Computed values

At the r2SCAN+rVV10 shifted to the HSE06 gap level, C20H28Ag2N4O10S2 (space group No. 2) shows a refractive index in the long-wavelength limit of 1.77, an electronic dielectric constant of 3.15, an optical constant n at 589 nm of 1.82, a birefringence Δn at long wavelengths of 0.258, a double refraction for 589 nm light of 0.289 and an Abbe coefficient of 26.

At the HSE06 + spin-orbit coupling level, holes in Bi2Te3-type In2Te3 shows a S (600 K, doping 1e+18 cm⁻³) of 10 μV K⁻¹, a S (600 K, doping 1e+19 cm⁻³) of 10 μV K⁻¹, a S (600 K, doping 1e+20 cm⁻³) of 10 μV K⁻¹ and a S (600 K, doping 1e+21 cm⁻³) of 6 μV K⁻¹.

According to SevenNet-l3i5 (machine-learned potential), Au3Sn4 (space group R-3m) has an enthalpy of formation of -0.1 eV per atom.

At the DFT (r2SCAN) level, the barium copper titanium selenide BaCuTiSe3 (space group No. 63) shows an electron effective mass of 0.98 m₀.